Compound; Space group; Method; Remark; Result
rock salt yttrium monosulphide; -; DFT-PBEsol; -; cell volume V (8 atoms) 162.6 Å³
Ni₃Mn₄F₁₄; #12; r2SCAN+U; -; "cell volume V 502.7 Å³; number of atoms in the cell 42"
InNaO; #123; MACE-MPA-0 (machine-learned potential); -; "cell volume V (Z = 1) 50.21 Å³; volume per atom 16.74 Å³"
BaSr₂V₂O₈; #160; PET-OMAD-S+D3(BJ) (machine-learned potential); -; "cell volume V (hexagonal axes) 549.7 Å³; number of atoms in the cell 39"
Y₃LuO; #221; DFT-PBEsol; -; "cell volume V (5 atoms) 113.5 Å³; volume per atom 22.70 Å³"
HfSi₃O₈; #156; DFT-PBEsol; -; cell volume V (12 atoms) 237.5 Å³
Ti4SnC2Se; P-6m2; DFT-r2SCAN; -; cell volume V (Z = 1) 113.4 Å³
V₂Ir₃Si; #123; DFT-PBEsol; -; "cell volume V 79.58 Å³; number of atoms in the cell 6"
SnO2; P42/nmc; rigid-ion Morse (force field); -; "cell volume V 70.58 Å³; number of formula units Z 2; volume per atom 11.76 Å³"
LaFe₂Ge; #166; DFT-r2SCAN; -; "cell volume V (hexagonal axes) 235.3 Å³; number of formula units Z 3; volume per atom 19.61 Å³"
NaWN2; P63/mmc; DFT-r2SCAN; -; cell volume V (Z = 2) 88.72 Å³
Y₂HfGa₂; #127; PET-OMAD-S (machine-learned potential); -; cell volume V (10 atoms) 225.6 Å³
Al₂YN₃; #71; optB88-vdW; -; cell volume V (Z = 2) 129.5 Å³
dicalcium silicide; #225; DFT-r2SCAN; -; cell volume V (12 atoms) 367.1 Å³
AgZnPS4; I-4; WC; -; "cell volume V 300.9 Å³; number of formula units Z 2"
Ta₂GeC; #71; PET-OMAD-S (machine-learned potential); -; "cell volume V 117.0 Å³; number of formula units Z 2"
CaEu4F10; Immm; DFT-r2SCAN; -; "cell volume V (Z = 2) 471.9 Å³; volume per atom 15.73 Å³"
ScB₃N₄; #44; r2SCAN+D3(BJ); -; cell volume V (Z = 2) 169.0 Å³
tetragonal CsAuBr₃ perovskite; -; DFT-r2SCAN; -; "cell volume V 698.2 Å³; number of atoms in the cell 20; volume per atom 34.91 Å³"
calcium metaborate; #4; DFT-r2SCAN; -; "cell volume V 251.2 Å³; number of atoms in the cell 28"
KLa(CO₃)₂; #122; DFT-r2SCAN; -; "cell volume V 689.6 Å³; number of formula units Z 4"
PbTe₃; #123; SCAN; -; cell volume V (Z = 1) 131.6 Å³
In4B4P2Sb3As3; Fmm2; PET-OMAD-S (machine-learned potential); -; "cell volume V 1367 Å³; number of formula units Z 4"
LaCr2Ga2; I4/mmm; DFT-PBEsol; -; "cell volume V 186.9 Å³; number of atoms in the cell 10; volume per atom 18.69 Å³"
Bi₄NbO₇Cl₃; #7; r2SCAN+rVV10; -; "cell volume V 501.3 Å³; number of formula units Z 2"
Nb₇In; #229; r2SCAN+rVV10; -; "cell volume V (16 atoms) 291.7 Å³; volume per atom 18.23 Å³"
W₄Cr₉; #166; DFT-HSE06; -; "cell volume V (hexagonal axes, Z = 3) 494.6 Å³; volume per atom 12.68 Å³"
ZrVSn; #139; SevenNet-0 (machine-learned potential); doubtful: it relaxed to a cell whose proportions differ from the given one's by over 8%; "cell volume V (12 atoms) 246.4 Å³; volume per atom 20.54 Å³"
Cd3ZnS4; P-4m2; DFT-PBEsol; -; "cell volume V (8 atoms) 186.5 Å³; volume per atom 23.31 Å³"
TeSe2; C2; optPBE-vdW; -; "cell volume V 179.8 Å³; number of atoms in the cell 6"
ScIn₂YN₄; #156; DFT (LDA); -; "cell volume V 121.3 Å³; number of formula units Z 1"
Pt₆Al₃In₅Si; #146; DFT-r2SCAN; -; "cell volume V (hexagonal axes) 824.3 Å³; number of atoms in the cell 45"